| compound | symmetry | theory | result |
|---|---|---|---|
| rhombohedral BaTiO3 | R3m | r2SCAN+rVV10 | volume of the unit cell (hexagonal axes) 192.6 Å³; number of formula units Z 3; volume per atom 12.84 Å³ |
| purple plague (Al2Au) | - | DFT (r2SCAN) | conventional cell volume (12 atoms) 217.1 Å³ |
| monoclinic Cu5S4Y | P2/m, No. 10 | DFT (PBE) | unit cell volume (Z = 1) 172.4 Å³ |
| orthorhombic CoGeNi | Pmc21, No. 26 | PET-OMat-S (machine-learned potential) | conventional cell volume (12 atoms) 140.6 Å³ |